1. NaBrCl₃ (P1, triclinic): r²SCAN+rVV10 shifted to the HSE06 gap onset of direct absorption at 1 per μm 3.60 eV, calculated onset above band gap 0.29 eV, onset of direct absorption at 10 per μm 3.98 eV, direct absorption at 589 nm 0.00 per μm, efficiency of an ideal solar cell 0.5 μm thick by direct absorption 0.9 %
2. Li₄FeAsO₆ (C2, monoclinic): r²SCAN+U shifted to the HSE06 gap onset of direct absorption at 1 per μm 3.81 eV, calculated onset above band gap 0.19 eV, onset of direct absorption at 10 per μm 4.79 eV, direct absorption at 589 nm 0.00 per μm, efficiency of an ideal solar cell 0.5 μm thick by direct absorption 0.3 %
3. NaGaUCl₆ (P-31c, trigonal): r²SCAN+U shifted to the HSE06 gap onset of direct absorption at 1 per μm 3.04 eV, calculated onset above band gap 0.11 eV, onset of direct absorption at 10 per μm 3.84 eV, direct absorption at 589 nm 0.00 per μm, efficiency of an ideal solar cell 0.5 μm thick by direct absorption 2.5 %
4. praseodymium oxyselenide (Pr₂O₂Se) (P-3m1, trigonal): r²SCAN shifted to the HSE06 gap (remark: 4f levels left out) onset of direct absorption at 1 per μm 4.08 eV, calculated onset above band gap 0.93 eV, onset of direct absorption at 10 per μm 4.52 eV, direct absorption at 589 nm 0.00 per μm, efficiency of an ideal solar cell 0.5 μm thick by direct absorption 0.0 %
5. Rb₃InI₄ (Cmmm, orthorhombic): r²SCAN+rVV10 shifted to the HSE06 gap onset of direct absorption at 1 per μm 3.72 eV, calculated onset above band gap 0.04 eV, onset of direct absorption at 10 per μm 4.13 eV, direct absorption at 589 nm 0.00 per μm, efficiency of an ideal solar cell 0.5 μm thick by direct absorption 0.5 %
6. C₁₅H₁₀CsNO₅ (P2₁, monoclinic): r²SCAN+rVV10 shifted to the HSE06 gap onset of direct absorption at 1 per μm 3.19 eV, calculated onset above band gap 0.08 eV, onset of direct absorption at 10 per μm 3.59 eV, direct absorption at 589 nm 0.00 per μm, efficiency of an ideal solar cell 0.5 μm thick by direct absorption 2.7 %
7. Cs₂ScBr₅ (I4mm, tetragonal): r²SCAN+rVV10 shifted to the HSE06 gap onset of direct absorption at 1 per μm 4.96 eV, calculated onset above band gap 0.13 eV, onset of direct absorption at 10 per μm 5.12 eV, direct absorption at 589 nm 0.00 per μm, efficiency of an ideal solar cell 0.5 μm thick by direct absorption 0.0 %
8. TlNbV2O8 (Pnma): r²SCAN shifted to the HSE06 gap onset of direct absorption at 1 per μm 3.73 eV, calculated onset above band gap 0.10 eV, onset of direct absorption at 10 per μm 3.98 eV, direct absorption at 589 nm 0.00 per μm, efficiency of an ideal solar cell 0.5 μm thick by direct absorption 0.5 %
9. CrAsO4 (Imma): r²SCAN+U shifted to the HSE06 gap onset of direct absorption at 1 per μm 4.70 eV, calculated onset above band gap 0.22 eV, onset of direct absorption at 10 per μm 5.84 eV, direct absorption at 589 nm 0.00 per μm, efficiency of an ideal solar cell 0.5 μm thick by direct absorption 0.0 %
10. KNaFeBr₄ (P2₁, monoclinic): r²SCAN+U+rVV10 shifted to the HSE06 gap onset of direct absorption at 1 per μm 3.80 eV, calculated onset above band gap 0.18 eV, onset of direct absorption at 10 per μm 4.87 eV, direct absorption at 589 nm 0.00 per μm, efficiency of an ideal solar cell 0.5 μm thick by direct absorption 0.4 %
11. La₂OSBr₂ (Pmc2₁, orthorhombic): r²SCAN+rVV10 shifted to the HSE06 gap onset of direct absorption at 1 per μm 3.67 eV, calculated onset above band gap 0.09 eV, onset of direct absorption at 10 per μm 4.54 eV, direct absorption at 589 nm 0.00 per μm, efficiency of an ideal solar cell 0.5 μm thick by direct absorption 0.6 %
12. K₃ErCl₆ (P2₁/c, monoclinic): r²SCAN+rVV10 shifted to the HSE06 gap (remark: 4f levels left out) onset of direct absorption at 1 per μm 6.85 eV, calculated onset above band gap 0.14 eV, onset of direct absorption at 10 per μm 6.99 eV, direct absorption at 589 nm 0.00 per μm, efficiency of an ideal solar cell 0.5 μm thick by direct absorption 0.0 %
13. C4H6FN3Zn (I-42d): r²SCAN+rVV10 shifted to the HSE06 gap onset of direct absorption at 1 per μm 6.39 eV, calculated onset above band gap 0.09 eV, onset of direct absorption at 10 per μm 6.53 eV, direct absorption at 589 nm 0.00 per μm, efficiency of an ideal solar cell 0.5 μm thick by direct absorption 0.0 %
14. C₁₄H₁₉BF₂O₃ (P-1, triclinic): r²SCAN+rVV10 shifted to the HSE06 gap onset of direct absorption at 1 per μm 4.48 eV, calculated onset above band gap 0.00 eV, onset of direct absorption at 10 per μm 4.50 eV, direct absorption at 589 nm 0.00 per μm, efficiency of an ideal solar cell 0.5 μm thick by direct absorption 0.0 %
15. MgZrV2O6 (P1): r²SCAN+U shifted to the HSE06 gap onset of direct absorption at 1 per μm 2.94 eV, calculated onset above band gap 0.06 eV, onset of direct absorption at 10 per μm 3.01 eV, direct absorption at 589 nm 0.00 per μm, efficiency of an ideal solar cell 0.5 μm thick by direct absorption 4.8 %
16. CsCd₂NpBr₈ (P-3, trigonal): r²SCAN+rVV10 shifted to the HSE06 gap onset of direct absorption at 1 per μm 3.63 eV, calculated onset above band gap 0.26 eV, onset of direct absorption at 10 per μm 4.90 eV, direct absorption at 589 nm 0.00 per μm, efficiency of an ideal solar cell 0.5 μm thick by direct absorption 0.7 %
17. K₃Ca₂TaO₆ (C2/m, monoclinic): r²SCAN shifted to the HSE06 gap onset of direct absorption at 1 per μm 5.97 eV, calculated onset above band gap 0.31 eV, onset of direct absorption at 10 per μm 6.08 eV, direct absorption at 589 nm 0.00 per μm, efficiency of an ideal solar cell 0.5 μm thick by direct absorption 0.0 %
18. Ac2O2(CO3) (Cmcm): r²SCAN shifted to the HSE06 gap onset of direct absorption at 1 per μm 5.96 eV, calculated onset above band gap 0.66 eV, onset of direct absorption at 10 per μm 6.56 eV, direct absorption at 589 nm 0.00 per μm, efficiency of an ideal solar cell 0.5 μm thick by direct absorption 0.0 %
19. Bi2(SeO4)(TeO3)2 (C2/c): r²SCAN shifted to the HSE06 gap onset of direct absorption at 1 per μm 4.98 eV, calculated onset above band gap 0.14 eV, onset of direct absorption at 10 per μm 5.28 eV, direct absorption at 589 nm 0.00 per μm, efficiency of an ideal solar cell 0.5 μm thick by direct absorption 0.0 %
20. Li2NiF4 (Imma): r²SCAN+U shifted to the HSE06 gap onset of direct absorption at 1 per μm 6.45 eV, calculated onset above band gap 0.10 eV, onset of direct absorption at 10 per μm 8.20 eV, direct absorption at 589 nm 0.00 per μm, efficiency of an ideal solar cell 0.5 μm thick by direct absorption 0.0 %
21. C₁₇H₁₄N₄OS (P-1, triclinic): r²SCAN+rVV10 shifted to the HSE06 gap onset of direct absorption at 1 per μm 3.54 eV, calculated onset above band gap 0.08 eV, onset of direct absorption at 10 per μm 3.55 eV, direct absorption at 589 nm 0.00 per μm, efficiency of an ideal solar cell 0.5 μm thick by direct absorption 1.1 %
22. LaGa₃SnS₇ (P2₁/c, monoclinic): r²SCAN shifted to the HSE06 gap onset of direct absorption at 1 per μm 3.14 eV, calculated onset above band gap 0.10 eV, onset of direct absorption at 10 per μm 3.46 eV, direct absorption at 589 nm 0.00 per μm, efficiency of an ideal solar cell 0.5 μm thick by direct absorption 3.2 %
23. otavite (CdCO3) (R-3c): r²SCAN shifted to the HSE06 gap onset of direct absorption at 1 per μm 5.99 eV, calculated onset above band gap 1.25 eV, onset of direct absorption at 10 per μm 6.71 eV, direct absorption at 589 nm 0.00 per μm, efficiency of an ideal solar cell 0.5 μm thick by direct absorption 0.0 %
24. Li2PdF4 (P21/c): r²SCAN shifted to the HSE06 gap onset of direct absorption at 1 per μm 4.20 eV, calculated onset above band gap 1.24 eV, onset of direct absorption at 10 per μm 4.56 eV, direct absorption at 589 nm 0.00 per μm, efficiency of an ideal solar cell 0.5 μm thick by direct absorption 1.8 %